Computed values

Calculations on CaSb10O10S6 in C2/c with DFT (r2SCAN) yield a hole effective mass along b of 1.5 mₑ, an effective mass of holes at 7° to the c-axis of 3.2 mₑ and a valence-band hole effective mass at an angle of 7° to the reciprocal axis a* of 15 mₑ.
With r2SCAN+rVV10, we obtain for CsCeAgS3 (cesium cerium silver sulfide) in Cmcm a m_h* (∥ a) of 1.1 mₑ, a m_h* (∥ c) of 2.0 mₑ and a hole effective mass along b of 2.3 mₑ.